DFT results

Compound, Symmetry, Functional, Remark, Unit cell volume [Å³], Number of atoms in the cell
RbYOSe, Pmm2, MACE-MPA-0 (machine-learned potential), doubtful: it relaxed to a cell whose proportions differ from the given one's by over 8%, 121.9, 4